Simulation summary

Within r2SCAN, La2Co2Ag (Cmmm) is found to have a calculated band gap of 0.0 eV.